According to Vashishta (force field), trigonal silicon carbide (SiC) (P3m1) has a cell volume V (Z = 5) of 102.9 Å³.
According to DFT-PBEsol, monoclinic cadmium silicon arsenide (CdSiAs2) (Cm) has a volume of the unit cell of 196.3 Å³ and a number of atoms in the cell of 8.
At the DFT-r2SCAN level, FeSi-type osmium monosilicide (P213) shows a volume of the unit cell (8 atoms) of 108.1 Å³.
According to DFT-r2SCAN, monoclinic Zn2CdHg4STe6 (Cm) has a unit cell volume (28 atoms) of 889.3 Å³.